First-principles data

Calculations on Mg3Cd2O5 (R-3m) with DFT (r2SCAN) yield a unit cell volume (hexagonal axes) of 324.3 Å³ and a number of atoms in the cell of 30.
Calculations on InNaO (P4/mmm) with DFT (PBE) yield a volume of the unit cell (Z = 1) of 52.57 Å³.
Calculations on Hg2Mg3S2Te3 (R3m) with PET-OMat-S (machine-learned potential) yield a cell volume (hexagonal axes, 30 atoms) of 927.9 Å³.
With DFT (PBEsol), we obtain for NpRu2Si2 (I4/mmm) a unit cell volume of 160.9 Å³ and a number of atoms in the cell of 10.
Calculations on BaZnOS (Cmcm) with PET-MAD-S 1.6+D3(BJ) (machine-learned potential) yield a cell volume V (Z = 4) of 306.5 Å³.
Calculations on MnP-type CrP (Pnma) with MACE-MPA-0 (machine-learned potential) yield a volume of the unit cell of 97.77 Å³ and a number of formula units Z of 4.
Calculations on Cd2Si2As3P (C2) with DFT (PBEsol) yield a unit-cell volume of 366.8 Å³ and a number of atoms in the cell of 16.
With DFT (PBEsol), we obtain for HfZrNb2Si4 (Pmm2) a volume of the unit cell of 132.3 Å³ and a number of formula units Z of 1.
Calculations on HfTi2W3N6 (P3m1) with DFT-LDA yield a unit cell volume (Z = 1) of 118.6 Å³ and a volume per atom of 9.882 Å³.
With r2SCAN+rVV10, we obtain for Hg5Cd5Te2S8 (Pmc21) a unit-cell volume (40 atoms) of 1076 Å³.
Calculations on InBSb2 (P-4m2) with DFT (PBE) yield a cell volume of 105.9 Å³, a number of atoms in the cell of 4 and a volume per atom of 26.48 Å³.
Calculations on TaNi2Te3 (P21/m) with r2SCAN+rVV10 yield a cell volume (12 atoms) of 272.9 Å³ and a volume per atom of 22.74 Å³.
Calculations on LaCuSi2 (R-3m) with AM05 yield a unit-cell volume (hexagonal axes, Z = 3) of 222.0 Å³.
With DFT (r2SCAN), we obtain for Mg2SnSiN4 (P21) a unit cell volume of 193.9 Å³ and a number of formula units Z of 2.
With DFT-LDA, we obtain for TiNbSn2As2 (P4mm) a volume of the conventional unit cell (6 atoms) of 113.1 Å³ and a volume per atom of 18.86 Å³.
Calculations on MgTi2O4 (Fd-3m) with DFT (r2SCAN) yield a cell volume V (Z = 8) of 612.1 Å³.
With hybrid DFT (HSE06), we obtain for orthorhombic SiP2 (Pnma) a cell volume V (24 atoms) of 536.4 Å³.
With DFT (r2SCAN), we obtain for Mg2Ni4Ir9Cu5 (R3m) a unit cell volume (hexagonal axes, Z = 3) of 786.6 Å³ and a volume per atom of 13.11 Å³.
With SOGGA, we obtain for Ga4Al3As7 (R3) a unit cell volume (hexagonal axes) of 948.3 Å³ and a number of atoms in the cell of 42.
With DFT (r2SCAN), we obtain for CaPb4Se5 (I4/m) a volume of the unit cell of 579.0 Å³ and a number of formula units Z of 2.
Calculations on WMoN2 (P-3m1) with DFT (PBEsol) yield a unit cell volume of 158.4 Å³ and a number of formula units Z of 4.
Calculations on Pd4Pb (I4/m) with DFT (r2SCAN) yield a cell volume V of 164.0 Å³ and a number of atoms in the cell of 10.
Calculations on Ca5Ga2O3N2 (I4/mmm) with DFT (r2SCAN) yield a cell volume of 354.2 Å³ and a number of atoms in the cell of 24.
With SevenNet-l3i5 (machine-learned potential), we obtain for Co6InGa3Al2 (Cm) a cell volume V (Z = 2) of 298.3 Å³.